Calculated properties

FeScGaAlN4 (P3m1) | r2SCAN | density: 4.71 g/cm³ | energy above competing phases: 90 meV/atom | cohesive energy: 5.35 eV/atom | states at Fermi level: 0.20 per eV per atom
a-GeTeS (atomic ratio Ge:Te:S = 43:17:40) | r²SCAN+rVV10 (remark: a learned potential made the glass) | density: 4.03 g/cm³
BiMnRuO6 (P42nm) | r²SCAN+U | density: 7.15 g/cm³
AuAl3In2Se8 (P-4) | HSE06 | density: 5.113 g/cm³ | mean distance to the nearest neighbour: 2.427 Å | lattice constant a: 5.656 Å | lattice constant c: 11.57 Å | mean distance from the Au site to its 4 nearest neighbours: 2.621 Å